compound  symmetry  method  remark  energy of the lowest plasmon for the best-conducting or the mean polarisation [eV]
ω-RhCu2Al7  -  r2SCAN, for the best-conducting or the mean polarisation  above a zero of ε1 at 1.02 eV that is too damped to count  16.86
BaNb7O9  P4/mmm  r2SCAN, for the best-conducting or the mean polarisation  above a zero of ε1 at 0.63 eV that is too damped to count  13.33
Ti2MoSi2N6  P63/mmc  r2SCAN, for the best-conducting or the mean polarisation  above a zero of ε1 at 0.97 eV that is too damped to count  15.77
orthorhombic Ba2TmCu3O7  -  r2SCAN, for the best-conducting or the mean polarisation  above a zero of ε1 at 0.91 eV that is too damped to count  19.37